{"compound": "TiV4Fe5", "space_group": "#123", "method": "r²SCAN", "convex hull distance ΔE_hull [meV per atom]": 45, "crystal binding energy relative to isolated atoms [eV per atom]": 4.76, "density of states at the Fermi energy [per eV per atom]": 0.74, "bare Sommerfeld coefficient [mJ/(mol K²)]": 17.5, "density ρ [g/cm³]": 6.87}
{"compound": "Pd3Au2Zn", "space_group": "Cmmm", "method": "r²SCAN", "convex hull distance ΔE_hull [meV per atom]": 10, "crystal binding energy relative to isolated atoms [eV per atom]": 3.73, "density of states at the Fermi energy [per eV per atom]": 0.19, "bare Sommerfeld coefficient [mJ/(mol K²)]": 2.70, "density ρ [g/cm³]": 13.85, "formation energy per atom including spin-orbit coupling [eV per atom]": -0.295}
{"compound": "HoMg2Cu9", "space_group": "#194", "method": "r²SCAN", "convex hull distance ΔE_hull [meV per atom]": 0.0, "density of states at the Fermi energy [per eV per atom]": 0.38, "bare Sommerfeld coefficient [mJ/(mol K²)]": 10.7, "density ρ [g/cm³]": 7.68}
{"compound": "Nb5Te4", "space_group": "I4/m", "method": "r²SCAN", "convex hull distance ΔE_hull [meV per atom]": 17, "crystal binding energy relative to isolated atoms [eV per atom]": 5.03, "density of states at the Fermi energy [per eV per atom]": 0.57, "bare Sommerfeld coefficient [mJ/(mol K²)]": 12.06, "density ρ [g/cm³]": 8.11, "formation energy per atom including spin-orbit coupling [eV per atom]": -0.437}